Calculated properties

In3NP2 [No. 156] / PBEsol / conventional cell volume 131.0 Å³ / number of formula units Z 1 / volume per atom 21.83 Å³